compound; space group; method; result
SnMgAc₂O₆; P2₁/c; r2SCAN meta-GGA; "electron mass (along b) 0.37 m_e; electron mass (at 8° from the normal to the ab plane) 0.42 m_e; electron mass (at 8° from a) 0.44 m_e"
TlK₄Cl₅; Immm; r2SCAN+rVV10; "electron mass (along b) 0.45 m_e; electron mass (along a) 0.92 m_e"
Y₂Si₂O₇; P2₁/m; r2SCAN meta-GGA; "electron mass (at 18° from the normal to the ab plane) 0.57 m_e; electron mass (along b) 0.66 m_e; electron mass (at 18° from a) 0.90 m_e"
V₂ScGdO₈; I-4m2; r2SCAN meta-GGA; "electron mass (in the ab plane) 1.4 m_e; electron mass (along c) 0.95 m_e"